DFT results

PET-OMat-S (machine-learned potential) run on ordered AlAs0.75P0.25 (P-43m) finished: unit cell volume = 182.7 Å³, number of atoms in the cell = 8
DFT (r2SCAN) run on Ba5Nb2O11 (C2/c) finished: cell volume V = 1167 Å³, number of atoms in the cell = 72
PET-OMat-S (machine-learned potential) run on Zn2MgO3 (Cmc2_1) finished: cell volume = 296.3 Å³, number of atoms in the cell = 24
DFT-PBEsol run on AuCa2Ge2 (C2/m) finished: conventional cell volume = 440.0 Å³, number of atoms in the cell = 20
DFT-PBEsol run on Al2In4PSb5 (P3m1) finished: cell volume (12 atoms) = 373.8 Å³
hybrid DFT (HSE06) run on 2H-Ag finished: volume of the unit cell = 35.49 Å³, number of atoms in the cell = 2, volume per atom = 17.75 Å³
r2SCAN+rVV10 run on BiTi2 (I4/mmm) finished: cell volume (Z = 4) = 250.7 Å³
DFT (r2SCAN) run on Rh2Cr2C (R-3m) finished: unit cell volume (hexagonal axes) = 168.4 Å³, number of atoms in the cell = 15, volume per atom = 11.22 Å³
DFT (r2SCAN) run on HfSc4N5 (Immm) finished: unit-cell volume = 227.8 Å³, number of atoms in the cell = 20, volume per atom = 11.39 Å³
DFT (r2SCAN) run on Al7Ga4Ca3 (C2/m) finished: unit-cell volume = 545.7 Å³, number of atoms in the cell = 28
r2SCAN+rVV10 run on MgTe (P6_422) finished: unit-cell volume = 178.0 Å³, number of formula units Z = 3
DFT (r2SCAN) run on LiOH·H2O (C2/m) finished: conventional cell volume (Z = 4) = 180.0 Å³, volume per atom = 7.500 Å³